Calculated properties

According to r²SCAN+rVV10, Ag2MgSiTe4 (I-42m) (300 K) has an upper cut-off frequency enclosing 50% of the integrated spectral thermal conductivity κ(ω) of 27 cm⁻¹ and an upper cut-off frequency enclosing 90% of the integrated spectral thermal conductivity κ(ω) of 89 cm⁻¹.
According to r²SCAN, Ag2Mn3S6 (C2/m) (300 K) has an upper cut-off frequency enclosing 50% of the integrated spectral thermal conductivity κ(ω) of 113 cm⁻¹ and an upper cut-off frequency enclosing 90% of the integrated spectral thermal conductivity κ(ω) of 255 cm⁻¹.
At the r²SCAN+rVV10 level, Ag2SiTe3 (Cmc21) (300 K) shows an upper cut-off frequency enclosing 50% of the integrated spectral thermal conductivity κ(ω) of 17 cm⁻¹ and an upper cut-off frequency enclosing 90% of the integrated spectral thermal conductivity κ(ω) of 84 cm⁻¹.
At the r²SCAN+rVV10 level, C4H4CdN10 (Pbcn) (300 K) shows an upper cut-off frequency enclosing 50% of the integrated spectral thermal conductivity κ(ω) of 44 cm⁻¹.
At the r²SCAN+rVV10 level, PtS2 (R-3m) (300 K) shows an upper cut-off frequency enclosing 50% of the integrated spectral thermal conductivity κ(ω) of 91 cm⁻¹ and an upper cut-off frequency enclosing 90% of the integrated spectral thermal conductivity κ(ω) of 138 cm⁻¹.
At the r²SCAN level, Mg2N4SrW (Pmn21) (600 K) shows an upper cut-off frequency enclosing 50% of the integrated spectral thermal conductivity κ(ω) of 52 cm⁻¹ and an upper cut-off frequency enclosing 90% of the integrated spectral thermal conductivity κ(ω) of 164 cm⁻¹.
At the r²SCAN level, Li2ZnSiO4 (P21/c) (at 600 K) shows an upper cut-off frequency enclosing 50% of the integrated spectral thermal conductivity κ(ω) of 65 cm⁻¹ and an upper cut-off frequency enclosing 90% of the integrated spectral thermal conductivity κ(ω) of 147 cm⁻¹.
According to r²SCAN, Mg2N8Si5 (Cc) (300 K) has an upper cut-off frequency enclosing 50% of the integrated spectral thermal conductivity κ(ω) of 76 cm⁻¹ and an upper cut-off frequency enclosing 90% of the integrated spectral thermal conductivity κ(ω) of 290 cm⁻¹.
According to r²SCAN, BiMgRuO6 (P-31c) (at 600 K) has an upper cut-off frequency enclosing 50% of the integrated spectral thermal conductivity κ(ω) of 66 cm⁻¹ and an upper cut-off frequency enclosing 90% of the integrated spectral thermal conductivity κ(ω) of 208 cm⁻¹.
At the r²SCAN+rVV10 level, CaLa2Te4 (P2/m) (at 300 K) shows an upper cut-off frequency enclosing 50% of the integrated spectral thermal conductivity κ(ω) of 36 cm⁻¹ and an upper cut-off frequency enclosing 90% of the integrated spectral thermal conductivity κ(ω) of 96 cm⁻¹.
At the r²SCAN level, CuGaSSe (Cc) (600 K) shows an upper cut-off frequency enclosing 50% of the integrated spectral thermal conductivity κ(ω) of 36 cm⁻¹ and an upper cut-off frequency enclosing 90% of the integrated spectral thermal conductivity κ(ω) of 66 cm⁻¹.
At the r²SCAN+rVV10 level, LuRb2S4Sc (P-3m1) (600 K) shows an upper cut-off frequency enclosing 50% of the integrated spectral thermal conductivity κ(ω) of 59 cm⁻¹ and an upper cut-off frequency enclosing 90% of the integrated spectral thermal conductivity κ(ω) of 169 cm⁻¹.
At the r²SCAN+rVV10 level, AlSe3Y (Cmc21) (300 K) shows an upper cut-off frequency enclosing 50% of the integrated spectral thermal conductivity κ(ω) of 34 cm⁻¹ and an upper cut-off frequency enclosing 90% of the integrated spectral thermal conductivity κ(ω) of 113 cm⁻¹.
According to r²SCAN, chalcopyrite CuFeS2 (300 K) has an upper cut-off frequency enclosing 50% of the integrated spectral thermal conductivity κ(ω) of 37 cm⁻¹ and an upper cut-off frequency enclosing 90% of the integrated spectral thermal conductivity κ(ω) of 65 cm⁻¹.
According to r²SCAN, As2MgO6 (P63/mcm) (600 K) has an upper cut-off frequency enclosing 50% of the integrated spectral thermal conductivity κ(ω) of 108 cm⁻¹ and an upper cut-off frequency enclosing 90% of the integrated spectral thermal conductivity κ(ω) of 385 cm⁻¹.
At the r²SCAN+U level, SrMnIrO6 (P312) (at 600 K) shows an upper cut-off frequency enclosing 50% of the integrated spectral thermal conductivity κ(ω) of 68 cm⁻¹ and an upper cut-off frequency enclosing 90% of the integrated spectral thermal conductivity κ(ω) of 166 cm⁻¹.
At the r²SCAN+U level, Ca2CrO6Ta (P21/c) (600 K) shows an upper cut-off frequency enclosing 50% of the integrated spectral thermal conductivity κ(ω) of 73 cm⁻¹ and an upper cut-off frequency enclosing 90% of the integrated spectral thermal conductivity κ(ω) of 246 cm⁻¹.
According to r²SCAN, O2SrZn (R-3m) (300 K) has an upper cut-off frequency enclosing 50% of the integrated spectral thermal conductivity κ(ω) of 55 cm⁻¹ and an upper cut-off frequency enclosing 90% of the integrated spectral thermal conductivity κ(ω) of 126 cm⁻¹.
According to r²SCAN, spinel Al2HgS4 (300 K) has an upper cut-off frequency enclosing 50% of the integrated spectral thermal conductivity κ(ω) of 53 cm⁻¹ and an upper cut-off frequency enclosing 90% of the integrated spectral thermal conductivity κ(ω) of 226 cm⁻¹.
At the r²SCAN level, monoclinic AgO (300 K) shows an upper cut-off frequency enclosing 50% of the integrated spectral thermal conductivity κ(ω) of 69 cm⁻¹ and an upper cut-off frequency enclosing 90% of the integrated spectral thermal conductivity κ(ω) of 208 cm⁻¹.
At the r²SCAN level, AsB2P (P-4m2) (600 K) shows an upper cut-off frequency enclosing 50% of the integrated spectral thermal conductivity κ(ω) of 153 cm⁻¹ and an upper cut-off frequency enclosing 90% of the integrated spectral thermal conductivity κ(ω) of 245 cm⁻¹.
According to r²SCAN+U, CrGaGeO6 (P42nm) (300 K) has an upper cut-off frequency enclosing 50% of the integrated spectral thermal conductivity κ(ω) of 99 cm⁻¹ and an upper cut-off frequency enclosing 90% of the integrated spectral thermal conductivity κ(ω) of 244 cm⁻¹.
At the r²SCAN+U level, CoErO3 (Pnma) (300 K) shows an upper cut-off frequency enclosing 50% of the integrated spectral thermal conductivity κ(ω) of 71 cm⁻¹ and an upper cut-off frequency enclosing 90% of the integrated spectral thermal conductivity κ(ω) of 251 cm⁻¹.
At the r²SCAN level, Be4SeTe3 (P-4m2) (300 K) shows an upper cut-off frequency enclosing 50% of the integrated spectral thermal conductivity κ(ω) of 75 cm⁻¹ and an upper cut-off frequency enclosing 90% of the integrated spectral thermal conductivity κ(ω) of 127 cm⁻¹.